* cubic ordered Hg0.25Cd0.75Te (#215), (2 1 0) slab, terminated by Hg (out of HgCd) over half a layer of Te, half a layer of Cd and 2 Te and, on the other side, terminated by half a layer of Cd over half a layer of Te, Cd (out of HgCd) and 2 Te: r²SCAN+rVV10 average surface formation energy 0.36 J m-2, mean direction-averaged surface stress (tensile positive) 0.2 N/m